{"compound": "tetragonal Ti3Sb", "space_group": "I4/mcm, no. 140", "method": "r2SCAN meta-GGA", "bulk modulus [GPa]": 113}
{"compound": "monoclinic AgAuSn3", "space_group": "C2/c, no. 15", "method": "r2SCAN meta-GGA", "electrons per atom (filled shells, Sn 5p)": 2.6, "band centre from the Fermi level (filled shells, Sn 5p) [eV]": -3.25}
{"compound": "CsGdS4", "space_group": "P4/nbm", "method": "Boltzmann equation in r2SCAN", "remark": "without scattering by spins", "ratio of the lattice thermal conductivity in r2SCAN at 300 K in the best direction to that in the worst": 2.24, "lattice thermal conductivity in r2SCAN at 300 K in the worst direction [W/(m K)]": 1.40, "mean lattice thermal conductivity at 300 K by the Boltzmann equation in r2SCAN [W/(m K)]": 2.56}
{"compound": "Pt2B (0001) [P6_3/mmc] on top of ZnSiN2 (120) [Pna2_1]", "method": "r2SCAN+rVV10", "shortest distance across [Å]": 2.06, "interface dipole [eV]": 0.360}
{"compound": "melt-quenched amorphous Ga–Ge–Te–Se (8 at.% Ga, 13 at.% Ge, 41.1 at.% Te and 37.9 at.% Se)", "method": "r2SCAN+D3", "remark": "a learned potential made the glass", "formation energy [eV/atom]": -0.121}
{"compound": "cubic HfRhPdZn", "space_group": "F-43m, no. 216", "method": "r2SCAN meta-GGA", "mean Bader charge (Hf) [e]": 1.77, "mean Bader charge (Rh) [e]": -1.10, "mean Bader charge (Pd) [e]": -0.90, "mean Bader charge (Zn) [e]": 0.24}
{"compound": "orthorhombic La2Cu5Au", "space_group": "Amm2, no. 38", "method": "GGA-PBEsol", "formation energy [eV per atom]": -0.16}
{"compound": "triclinic La2GdAl3Te6", "space_group": "P1, no. 1", "method": "TPSSh", "magnetic moment [μB per atom]": 0.58}